First-principles data

Calculations on Sr₅Al₂Sn₅ [C2/m, #12] with r²SCAN yield an electronic density of states N(EF) with SO coupling of 0.41 per eV per atom. With r²SCAN, we obtain for Y2W2C3 [C2/m] an intensity reflection coefficient at 450 nm of 35 %, an intensity reflection coefficient at 550 nm of 43 %, an intensity reflection coefficient at 633 nm of 50 % and an intensity reflection coefficient at 650 nm of 51 %.